magnesium mercury selenide (MgHgSe<sub>2</sub>) (Pmn2<sub>1</sub>) | derived from G₀W₀@HSE06 | ΔE<sub>g</sub> (G₀W₀ − HSE06) 0.44 eV